Calculated properties

manganese scandium oxide MnSc$_2$O in R3m | GGA-PBEsol (remark: without LO-TO splitting) | highest optical phonon frequency at Γ 412 cm^-1
Li12AuPa3Se16 in C2 | r²SCAN | E$_{form}$ -1.3 eV/atom
tungsten gallium carbide W$_2$GaC in Cm | r²SCAN+SOC | V/N 13 Å3/atom
zinc nickel platinum oxide ZnNiPt$_2$O$_6$ in Cmmm, at 600 K | r²SCAN+U | median heat-carrier MFP 34 nm | median speed of heat-carrying phonons 3.2 km s⁻¹ | median lifetime of the phonons responsible for heat conduction 10 ps
Ti3ZnCo2 in P4/mmm | GGA-PBEsol | lowest optical-branch frequency at the BZ center (negative for an imaginary mode) 89.16 cm^-1
C10H6O2S2 in P21/c | r²SCAN+rVV10 | electric field gradient V$_{zz}$ at O -16.7 ×10²¹ V/m² | (V$_{xx}$ − V$_{yy}$)/V$_{zz}$ at the O site 0.18 | magnitude of the O quadrupole coupling constant 10.3 MHz | O NQR frequency ν$_{NQR}$ (highest line) 3.08 MHz | electric field gradient V$_{zz}$ at S 15.8 ×10²¹ V/m² | (V$_{xx}$ − V$_{yy}$)/V$_{zz}$ at the S site 0.34
magnesium vanadium nitride Mg$_2$VN$_3$ in Cmc2$_1$, at 300 K | r²SCAN | a-axis lattice thermal conductivity of a single 100 nm grain 16 W/(m K) | κ$_L$ along b in a single 100 nm grain 18 W/(m K) | c-axis lattice thermal conductivity of a single 100 nm grain 23 W/(m K)
AgCaSeI in R-3m | r²SCAN+rVV10 | minimum Ag–Se interatomic distance 2.73 angstrom | minimum Ca–Se interatomic distance 2.96 angstrom | minimum Ca–I interatomic distance 3.11 angstrom